Calculated properties

At the derived from AMSET without the carriers' screening of phonons (r2SCAN's bands fitted to HSE06's, with spin-orbit coupling), and from the phonons' Boltzmann equation (r2SCAN) level, monoclinic ZnCu2SiSe2S2 (C2) shows a dimensionless figure of merit at 600 K, optimized over hole concentration, with the phonon thermal conductivity scaled from 300 K of 0.331.

At the derived from AMSET without the carriers' screening of phonons (r2SCAN's bands fitted to HSE06's, with spin-orbit coupling), and from the phonons' Boltzmann equation (r2SCAN+rVV10) level, Bi3AlS6 (Cmc21) shows a dimensionless figure of merit at 600 K, optimized over hole concentration, with the phonon thermal conductivity scaled from 300 K of 0.856.

According to derived from AMSET without the carriers' screening of phonons (r2SCAN's bands fitted to HSE06's, with spin-orbit coupling), and from the phonons' Boltzmann equation (r2SCAN), chalcopyrite BeGeAs2 has a dimensionless figure of merit at 600 K, optimized over hole concentration, with the phonon thermal conductivity scaled from 300 K of 0.114.

At the derived from AMSET without the carriers' screening of phonons (r2SCAN's bands fitted to HSE06's, with spin-orbit coupling), and from the phonons' Boltzmann equation (r2SCAN+rVV10) level, tetragonal SnMgSb2 (I-42d) (temperature: 300) shows a dimensionless figure of merit at 600 K, optimized over hole concentration, with the phonon thermal conductivity scaled from 300 K of 0.37.

At the derived from AMSET without the carriers' screening of phonons (r2SCAN's bands fitted to HSE06's, with spin-orbit coupling), and from the phonons' Boltzmann equation (r2SCAN+rVV10) level, orthorhombic Bi2Se2S (Pnma) shows a dimensionless figure of merit at 600 K, optimized over hole concentration, with the phonon thermal conductivity scaled from 300 K of 0.266.